r²SCAN run on Ca3Ni2P3 (Cmcm) finished: ε_2^inter(0.5 eV) = 7.6, ε_2^inter(0.75 eV) = 13, ε_2^inter(1 eV) = 13, ε_2^inter(1.25 eV) = 13, ε_2^inter(1.5 eV) = 9.5, ε_2^inter(2 eV) = 12
r²SCAN run on NbRhZn (P63/mmc) finished: ε_2^inter(0.5 eV) = 39, ε_2^inter(0.75 eV) = 32, ε_2^inter(1 eV) = 30, ε_2^inter(1.25 eV) = 32, ε_2^inter(1.5 eV) = 29, ε_2^inter(2 eV) = 31
r²SCAN run on CaSc3Pd4 (P4/mmm) finished: ε_2^inter(0.5 eV) = 47, ε_2^inter(0.75 eV) = 39, ε_2^inter(1 eV) = 28, ε_2^inter(1.25 eV) = 16, ε_2^inter(1.5 eV) = 9.1, ε_2^inter(2 eV) = 5.6
r²SCAN run on Sc2NiPtGa4 (Amm2) finished: ε_2^inter(0.5 eV) = 42, ε_2^inter(0.75 eV) = 25, ε_2^inter(1 eV) = 23, ε_2^inter(1.25 eV) = 25, ε_2^inter(1.5 eV) = 26, ε_2^inter(2 eV) = 20